crystal & symmetry & system & theory & calculated band gap [eV] \\
\hline
Ti4MoC4 (titanium molybdenum carbide) & I4/m & - & r²SCAN & 0.00 \\
Fe14AlSn intermetallic & Cmmm & -2% (010) biaxial strain & HSE & 0.00 \\
ordered Sr0.5Ca0.5CuSb & P-3m1 & - & HSE & 0.33 \\
EuRe2O8 (europium rhenium oxide) & P-3m1 & - & r²SCAN+rVV10 & 0.08 \\